Computed values

C4H4GaI3N2 [P-1] was studied in PET-MAD-S 1.6+D3(BJ) (machine-learned potential), where its cell volume equals 542.1 Å³ and its number of formula units Z equals 2.
Within r²SCAN+rVV10, CrVO2(OH)2 [P21/c] is found to have a cell volume of 125.6 Å³, a number of atoms in the cell of 16 and a volume per atom of 7.850 Å³.
Within r²SCAN+SOC, CsRb2NbSe3Te [Cm] is found to have a cell volume (16 atoms) of 641.9 Å³.
the Fe-Co-Ni compound FeCo2Ni [P4/mmm] was studied in EAM (force field), where its cell volume equals 44.81 Å³ and its number of atoms in the cell equals 4.